Within r²SCAN, a Zn-for-Mn substitution (ZnMn) (site 3 of 3) in Mn<sub>7</sub>Fe<sub>9</sub> (Pm-3m) (sublattice concentration 1/14) is found to have a density of states N(E) averaged over approximately E<sub>F</sub> ± 0.4 eV of 0.852 states/eV per atom, a spin polarization near the Fermi level of -9.36 % and a maximum site-projected spin moment of 3.025 Bohr magnetons.